Calculated properties

Compound, Symmetry, Theory, Result
Ni₂PtS₄, "Imma, #74", r2SCAN meta-GGA, resistivity–mean free path product along the worst axis 35.7 ×10⁻¹⁶ Ω m²; degree of transport spin polarisation 100 %
MnMoN₄Rb₂, "C2, #5", r2SCAN meta-GGA, resistivity–mean free path product along the worst axis 219 ×10⁻¹⁶ Ω m²; degree of transport spin polarisation 82 %
AuGa₅Y, "P4/mmm, #123", r2SCAN meta-GGA, resistivity–mean free path product along the worst axis 21.0 ×10⁻¹⁶ Ω m²
Ag₂RuY₈, "C2/m, #12", r2SCAN meta-GGA, resistivity–mean free path product along the worst axis 49.5 ×10⁻¹⁶ Ω m²; degree of transport spin polarisation 11 %
Bi₂Ca₂Pd, "C2/m, #12", r2SCAN+rVV10, resistivity–mean free path product along the worst axis 66.5 ×10⁻¹⁶ Ω m²
AlFeY, "Amm2, #38", r2SCAN meta-GGA, resistivity–mean free path product along the worst axis 47.1 ×10⁻¹⁶ Ω m²
PrPtSn, "P-62m, #189", r2SCAN meta-GGA, resistivity–mean free path product along the worst axis 56.2 ×10⁻¹⁶ Ω m²
FeRu₃Sc₄, "I4/mmm, #139", r2SCAN meta-GGA, resistivity–mean free path product along the worst axis 25.3 ×10⁻¹⁶ Ω m²
Au8In2Sb, P-1, r2SCAN meta-GGA, resistivity–mean free path product along the worst axis 20.7 ×10⁻¹⁶ Ω m²
BaIn₄PdPt₂, "R-3m, #166", r2SCAN meta-GGA, resistivity–mean free path product along the worst axis 59.1 ×10⁻¹⁶ Ω m²
ScPtAg2, I4/mmm, r2SCAN meta-GGA, resistivity–mean free path product along the worst axis 19.6 ×10⁻¹⁶ Ω m²
Tb3Ag3Ga8, Immm, r2SCAN meta-GGA, resistivity–mean free path product along the worst axis 48.9 ×10⁻¹⁶ Ω m²
Bi₃CuTi₅, "P6₃/mcm, #193", r2SCAN meta-GGA, resistivity–mean free path product along the worst axis 32.2 ×10⁻¹⁶ Ω m²
Ag2ZnGa5, C2/m, r2SCAN meta-GGA, resistivity–mean free path product along the worst axis 10.8 ×10⁻¹⁶ Ω m²
InPd₄TiZn₂, "P4/mmm, #123", r2SCAN meta-GGA, resistivity–mean free path product along the worst axis 19.3 ×10⁻¹⁶ Ω m²
IrPdGe2, Pmn21, r2SCAN meta-GGA, resistivity–mean free path product along the worst axis 60.8 ×10⁻¹⁶ Ω m²